Calculated properties

At the r²SCAN level, KAlTe₂ in C2/c shows a cell volume of 596.2 Å³ and a number of atoms in the cell of 16.
At the GGA-PBEsol level, TiCrN in P3m1 shows a conventional cell volume (3 atoms) of 31.79 Å³.
According to r2SCAN+rVV10, Pd₆Ge₂Te in Pnma has a volume of the unit cell of 583.6 Å³ and a number of atoms in the cell of 36.
At the r2SCAN+SOC level, Al₂B₄As₃Sb₃ in P3m1 shows a unit cell volume (12 atoms) of 227.7 Å³ and a volume per atom of 18.97 Å³.
At the r²SCAN level, WCrPt₂ in Cmmm (remark: not the ground state) shows a unit cell volume of 119.8 Å³ and a number of formula units Z of 2.
At the PET-OMAD-S (machine-learned potential) level, Pb₂SeS in P4/mmm shows a volume of the conventional unit cell of 108.4 Å³ and a number of atoms in the cell of 4.
At the HSE level, InTaO₄ in I4₁/a shows a cell volume V (Z = 4) of 274.6 Å³.
At the SevenNet-0 (machine-learned potential) level, Pd₃Ni₃CuAu₂In₃ in P1̄ (remark: doubtful: it relaxed to a cell whose proportions differ from the given one's by over 8%) shows a unit cell volume of 187.1 Å³ and a number of atoms in the cell of 12.
At the HSE level, In₂Al₂N₃As in Pm shows a unit cell volume (Z = 1) of 123.1 Å³.
At the GGA-PBEsol level, Bi₄SO₃Te₂ in C222 shows a conventional cell volume of 430.9 Å³ and a number of formula units Z of 2.
At the r2SCAN+rVV10 level, HfS₂ in C2/m shows a cell volume (Z = 4) of 271.6 Å³.
According to PET-OMAD-S+D3(BJ) (machine-learned potential), Sn₃SSe₅ in Cm has a cell volume V of 414.4 Å³ and a number of formula units Z of 2.
At the r2SCAN+rVV10 level, CuSb₂Xe₄F₂₀ in I4̄ shows a cell volume V of 949.9 Å³ and a number of atoms in the cell of 54.
According to PET-MAD-S 1.6 (machine-learned potential), In₆CP₂ in P1̄ has a unit-cell volume (9 atoms) of 195.1 Å³.
According to r2SCAN+rVV10, CsDyS2 in R-3m has a unit-cell volume (hexagonal axes, 12 atoms) of 342.1 Å³.
At the GGA-PBEsol level, Hf₂Ir₂BiSb in P4̄m2 shows a cell volume V (Z = 1) of 126.5 Å³.
At the GGA-PBEsol level, Sr₂Si₅N₈ in Pmn2₁ shows a unit cell volume of 364.2 Å³ and a number of atoms in the cell of 30.
According to r²SCAN, Ba₃Al₂Si₂ in Immm has a unit cell volume (Z = 2) of 443.1 Å³ and a volume per atom of 31.65 Å³.
According to GGA-PBE, VIr4B2P in I4/mcm has a volume of the conventional unit cell of 389.1 Å³ and a number of formula units Z of 4.
At the rVV10 level, Cu₂TlBSe₄ in I4̄ shows a unit cell volume (16 atoms) of 355.8 Å³.
At the GGA-PBEsol level, Hf4CoP in I422 shows a unit cell volume (Z = 2) of 206.3 Å³.
At the MS2 level, Y2Pt5Ga4 in P-3m1 shows a volume of the conventional unit cell (Z = 1) of 199.8 Å³ and a volume per atom of 18.16 Å³.
At the r²SCAN level, Co₅Si in P6₃/mmc shows a cell volume V (24 atoms) of 254.4 Å³.
At the SevenNet-0 (machine-learned potential) level, CaCu5-type YCu₅ shows a volume of the conventional unit cell (6 atoms) of 89.68 Å³.